With r2SCAN+U, we obtain for triclinic W3Si2O13 (P1) a conventional cell volume of 259.4 Å³ and a number of atoms in the cell of 18.

Calculations on rhombohedral scandium chromium sulfide (ScCrS3) (R3c) with r2SCAN+rVV10 yield a conventional cell volume (hexagonal axes) of 566.4 Å³ and a number of formula units Z of 6.

With GGA-PBE, we obtain for Sb4GaVO10 (Cm) a unit cell volume (32 atoms) of 494.4 Å³ and a volume per atom of 15.45 Å³.

With r²SCAN, we obtain for ZrZn2Ge (I4/mmm) a unit cell volume of 138.0 Å³ and a number of atoms in the cell of 8.

With r²SCAN, we obtain for rhombohedral sodium nickel fluoride (NaNiF3) (R3) a cell volume V (hexagonal axes, 60 atoms) of 689.4 Å³.

Calculations on tetragonal Ba-Sr-Mg compound Ba3SrMg4 (P4/mmm) with GGA-PBEsol yield a unit cell volume of 305.2 Å³ and a number of formula units Z of 1.

With r²SCAN, we obtain for monoclinic barium indium phosphide (Ba3In2P4) (C2/c) a unit cell volume of 1095 Å³ and a number of formula units Z of 4.

Calculations on monoclinic Co-Ni-Pt compound Co4Ni3Pt (P2/m) with SevenNet-l3i5 (machine-learned potential) yield a unit cell volume (8 atoms) of 91.62 Å³.

With r2SCAN+SOC, we obtain for trigonal Ba-Sr-Zn-Sn compound BaSrZn2Sn2 (P-3m1) a cell volume V of 179.1 Å³ and a number of formula units Z of 1.

With r2SCAN+rVV10, we obtain for triclinic Sc3AsSe6 (P1) a unit cell volume (20 atoms) of 485.2 Å³ and a volume per atom of 24.26 Å³.

Calculations on trigonal Cd3SeTe2 (P-3m1) with r²SCAN yield a volume of the unit cell of 158.3 Å³ and a number of atoms in the cell of 6.

Calculations on cubic zirconium cobalt nitride (Zr4Co2N) (Fd-3m) with r²SCAN yield a unit cell volume of 1801 Å³ and a number of formula units Z of 16.

With PBE+D3(BJ), we obtain for Sn2SSe3 (P-3m1) a volume of the unit cell of 282.9 Å³ and a number of atoms in the cell of 12.

With r²SCAN, we obtain for Ti2PoO6 (P-31m) a conventional cell volume (Z = 1) of 107.0 Å³ and a volume per atom of 11.89 Å³.

Calculations on monoclinic MnPS3 (C2/m) with optB86b-vdW yield a cell volume V (Z = 4) of 402.0 Å³ and a volume per atom of 20.10 Å³.

With r2SCAN+D4, we obtain for monoclinic strontium zinc aluminum oxide (SrZnAl2O5) (C2) a cell volume V of 216.5 Å³ and a number of atoms in the cell of 18.